Simulation summary

LDA gives tetragonal Rh₃Zn₂In in P4/mmm, tetragonal a cell volume V of 83.02 Å³ and a number of atoms in the cell of 6.
GFN1-xTB (tight binding) predicts that In2PAs in P3m1 has a cell volume V (4 atoms) of 109.0 Å³.
MACE-MPA-0 (machine-learned potential) gives orthorhombic Si₂CSn in Ama2, orthorhombic a cell volume V of 280.0 Å³, a number of formula units Z of 4 and a volume per atom of 17.50 Å³.
r²SCAN+SOC predicts that orthorhombic K₂TlCl₃ in Immm, orthorhombic has a cell volume V of 381.8 Å³ and a number of atoms in the cell of 12.
PBEsol predicts that cubic LaVO₃ (lanthanum vanadium trioxide) in Pm3̄m, cubic (remark: not the ground state) has a cell volume V (5 atoms) of 56.66 Å³.
rigid-ion Morse (force field) gives monoclinic ZnSnO₃ (zinc tin trioxide) in C2/m, monoclinic a cell volume V (Z = 4) of 242.5 Å³.
PBE predicts that tetragonal TaZr₂TiN₄ in P4/mmm, tetragonal has a cell volume V of 89.65 Å³ and a number of formula units Z of 1.
r²SCAN predicts that monoclinic AgMg₅Se₆ in C2/m, monoclinic has a cell volume V (Z = 2) of 497.5 Å³.
r²SCAN+rVV10 gives KNaBe2F6 in P1 a cell volume V of 130.7 Å³ and a number of atoms in the cell of 10.
GFN1-xTB (tight binding) predicts that trigonal Mo₄S₇Te in P3m1, trigonal (remark: doubtful: it relaxed to a cell whose proportions differ from the given one's by over 8%) has a cell volume V of 216.3 Å³ and a number of formula units Z of 1.
r²SCAN predicts that monoclinic BaCuZn in C2/m, monoclinic has a cell volume V (Z = 4) of 301.2 Å³.
r²SCAN gives SrAgGa2 in R-3m a cell volume V (hexagonal axes, Z = 3) of 287.8 Å³.